{"formula": "vanadium antimonate", "sg": "C2/c", "xc": "r2SCAN", "m*_DOS,e [m₀]": 3.97, "minimum directional electron effective mass [m₀]": 0.68, "heaviest principal electron mass [m₀]": 9.03, "vertical energy gap from the conduction band edge to the next band up [eV]": 0.68, "m*_DOS,h [m₀]": 2.84, "effective hole mass mh* along the direction of smallest mass [m₀]": 0.48}
{"formula": "wurtzite-derived zinc silicon nitride", "xc": "r2SCAN", "m*_DOS,e [m₀]": 0.34, "minimum directional electron effective mass [m₀]": 0.33, "heaviest principal electron mass [m₀]": 0.38, "vertical energy gap from the conduction band edge to the next band up [eV]": 2.28, "m*_DOS,h [m₀]": 4.14, "effective hole mass mh* along the direction of smallest mass [m₀]": 0.60}
{"formula": "SrTl2S2", "sg": "R-3m", "xc": "r2SCAN", "m*_DOS,e [m₀]": 2.79, "minimum directional electron effective mass [m₀]": 1.00, "heaviest principal electron mass [m₀]": 1.02, "vertical energy gap from the conduction band edge to the next band up [eV]": 0.32, "m*_DOS,h [m₀]": 0.42, "effective hole mass mh* along the direction of smallest mass [m₀]": 0.25}
{"formula": "α-BiBr", "sg": "C2/m", "xc": "r2SCAN+D4", "m*_DOS,e [m₀]": 0.61, "minimum interband spacing to the next-higher band over near-edge electron states [eV]": 0.00, "minimum directional electron effective mass [m₀]": 0.13, "heaviest principal electron mass [m₀]": 4.31, "vertical energy gap from the conduction band edge to the next band up [eV]": 0.04, "m*_DOS,h [m₀]": 0.57}
{"formula": "lanthanum oxytelluride", "sg": "I4/mmm", "xc": "r2SCAN", "m*_DOS,e [m₀]": 4.04, "minimum directional electron effective mass [m₀]": 1.51, "heaviest principal electron mass [m₀]": 3.12, "vertical energy gap from the conduction band edge to the next band up [eV]": 0.11, "m*_DOS,h [m₀]": 3.34, "effective hole mass mh* along the direction of smallest mass [m₀]": 0.42}
{"formula": "Ge2SiH", "sg": "P1", "xc": "r2SCAN+rVV10", "m*_DOS,e [m₀]": 0.38, "minimum directional electron effective mass [m₀]": 0.13, "heaviest principal electron mass [m₀]": 13.57, "vertical energy gap from the conduction band edge to the next band up [eV]": 0.09, "m*_DOS,h [m₀]": 0.87, "effective hole mass mh* along the direction of smallest mass [m₀]": 0.30}
{"formula": "fergusonite yttrium niobate", "sg": "C2/c", "xc": "r2SCAN", "m*_DOS,e [m₀]": 3.63, "minimum directional electron effective mass [m₀]": 1.13, "heaviest principal electron mass [m₀]": 4.61, "vertical energy gap from the conduction band edge to the next band up [eV]": 0.26, "m*_DOS,h [m₀]": 2.70, "effective hole mass mh* along the direction of smallest mass [m₀]": 1.32}
{"formula": "CuTe2I", "sg": "P21/c", "xc": "r2SCAN+rVV10", "m*_DOS,e [m₀]": 1.81, "minimum directional electron effective mass [m₀]": 0.84, "heaviest principal electron mass [m₀]": 2.14, "vertical energy gap from the conduction band edge to the next band up [eV]": 0.11, "m*_DOS,h [m₀]": 8.25, "effective hole mass mh* along the direction of smallest mass [m₀]": 2.30}
{"formula": "KZn4P3", "sg": "R-3m", "xc": "r2SCAN", "m*_DOS,e [m₀]": 2.418, "minimum directional electron effective mass [m₀]": 0.247, "heaviest principal electron mass [m₀]": 2.301, "vertical energy gap from the conduction band edge to the next band up [eV]": 0.83, "m*_DOS,h [m₀]": 1.104, "effective hole mass mh* along the direction of smallest mass [m₀]": 0.361}
{"formula": "ReSeS", "sg": "P-1", "xc": "r2SCAN+rVV10", "m*_DOS,e [m₀]": 1.62, "minimum directional electron effective mass [m₀]": 0.50, "heaviest principal electron mass [m₀]": 6.11, "vertical energy gap from the conduction band edge to the next band up [eV]": 0.76, "m*_DOS,h [m₀]": 2.24, "effective hole mass mh* along the direction of smallest mass [m₀]": 0.80}
{"formula": "cesium hexachloroantimonate", "sg": "R-3", "xc": "r2SCAN+rVV10", "m*_DOS,e [m₀]": 2.00, "minimum directional electron effective mass [m₀]": 1.48, "heaviest principal electron mass [m₀]": 2.64, "vertical energy gap from the conduction band edge to the next band up [eV]": 4.40, "m*_DOS,h [m₀]": 15.13, "effective hole mass mh* along the direction of smallest mass [m₀]": 5.77}
{"formula": "barium disulfide", "sg": "C2/c", "xc": "r2SCAN", "m*_DOS,e [m₀]": 2.33, "minimum directional electron effective mass [m₀]": 0.23, "heaviest principal electron mass [m₀]": 7.68, "vertical energy gap from the conduction band edge to the next band up [eV]": 0.20, "m*_DOS,h [m₀]": 4.95, "effective hole mass mh* along the direction of smallest mass [m₀]": 1.03}